## Mg3NiAu4 in P4/mmm, no. 123
DFT-r2SCAN results
resistivity–mean free path product along the worst axis: 11.3 ×10⁻¹⁶ Ω m²

## Zr3Zn5 in Cmmm
DFT-r2SCAN results
resistivity–mean free path product along the worst axis: 20.9 ×10⁻¹⁶ Ω m²